DFT results

InAsS3 (No. 62) / r2SCAN+rVV10 and r2SCAN / centre wavenumber of the strongest Raman band: 66 cm⁻¹ / area % of the strongest Raman peak: 18 / differential Raman cross section per unit volume of the strongest line: 7000 ×10⁻⁹ per cm per sr / Raman efficiency (total): 40000 ×10⁻⁹ per cm per sr / average electronic dielectric constant: 7.89